Task: estimate the r2SCAN result for the 237Np Mössbauer spectrum of Na3Np2VN6 (C2/m).
Answer: isomer shift at Np nuclei (NpAl2 standard) -45 mm/s

Q: What does r2SCAN give for Ag2Zn2AlGaSe6 (No. 1)?
A: The electron effective mass is 0.13 mₑ.

Q: What does r2SCAN+rVV10 give for NaTl3Cl6 (No. 14)?
A: The sodium electric field gradient (Vzz) is -0.157 ×10²¹ V/m², the ηQ(Na) is 0.76, the Na quadrupolar coupling constant CQ (absolute value) is 0.395 MHz and the max. NQR freq. (Na) is 0.215 MHz.

Q: What does r2SCAN+rVV10 with HSE06 band edges give for the hexagonal Sc2O2S(0001)/cubic Ge(111) interface?
A: The valence-band offset (Sc2O2S minus Ge) is -2.17 eV and the conduction-band offset (Sc2O2S minus Ge) is 0.398 eV.

Q: What does HSE06 give for TiNb2Mo3 (Cmmm)?
A: The formation energy from the elements is -0.08 eV per atom.

Task: estimate the r2SCAN+rVV10 result for BaAlSbSe4 (No. 11).
Answer: modulus of elasticity in shear 11.7 GPa, modulus of elasticity 29.8 GPa, negative ratio of transverse to axial strain 0.28, ρ_calc 4.84 g/cm3, K 19.8 GPa and universal anisotropy 4.3

Q: What does r2SCAN+U+rVV10 give for MnSn2F6 (No. 164)?
A: The E_hull is 75 meV/atom, the ρ_calc is 4.98 g/cm3 and the ΔHf (incl. SOC) is -2.517 eV per atom.

Task: estimate the PBEsol result for LiHg2InSe2S2 (No. 5) (1 + 1 superlattice).
Answer: harmonic mean of the directional hole effective masses 0.220 mₑ

Q: What does r2SCAN with HSE06 band edges give for a Vac_S center in Ta2Ni3S8 (No. 55) (site 4h at 0.08 0.36 0.5, in the growth that favours it most) (remark: further charges may be stable)?
A: The formation energy for EF in the middle of the band gap is 1.31 eV.

Task: estimate the PET-MAD-S 1.6 (machine-learned potential) result for BaMgPt2Al (No. 119).
Answer: wavenumber of the lowest-lying optical phonon at the Brillouin zone centre (negative if imaginary) 85.92 cm^-1

Q: What does MACE-MPA-0 (machine-learned potential) give for Al2Ga2N2PAs (No. 6) (remark: doubtful: it relaxed to a cell whose proportions differ from the given one's by over 8%)?
A: The cell volume per atom is 15.8 Å³/atom.

Task: estimate the r2SCAN+U result for TaVO4 (P2/c).
Answer: electron density-of-states effective mass 5.1 mₑ, CB effective density of states at 300 K 2.9e+20 per cm³, separation between the lowest conduction band and the next one of the same spin 0.00 eV, valence-band hole effective mass 7.4 mₑ, hole density-of-states effective mass 8.8 mₑ and effective density of states at the valence band edge at 300 K 6.6e+20 per cm³

Q: What does PBEsol0 give for ordered AlAs0.25Sb0.75 (No. 38)?
A: The computed bandgap energy is 1.77 eV.

Task: estimate the r2SCAN+rVV10 with HSE06 band edges result for orthorhombic PdSi(011)/hexagonal InN(10-10) (remark: this method failed a lab check: a barrier's change between two metals on one substrate).
Answer: electron injection barrier -0.782 eV and hole injection barrier 1.47 eV

Q: What does r2SCAN give for MgRhCu2 (No. 119)?
A: The 400–700 nm absorption cross section per volume of a sphere in water in the small-particle limit is 17 μm²/μm³ and the 700–1350 nm absorption cross section per volume of a sphere in water in the small-particle limit is 6.0 μm²/μm³.

Task: estimate the r2SCAN result for Y4ZnSe3 (I4/mmm).
Answer: interband part of Im ε(ω) at a photon energy of 3 eV 6.3 and interband part of Im ε(ω) at a photon energy of 5 eV 5.4